Crystal & Space group & Case & Functional & max. long-lived d moment (PM state) [Bohr magnetons] & Largest unscreened (instantaneous) d-shell local moment [Bohr magnetons] \\
\hline
Sc2Co3Pt & P63/mmc & neutral Co-on-Pt antisite, 36-atom cell & PBEsol+DMFT & 0.370 & 1.493 \\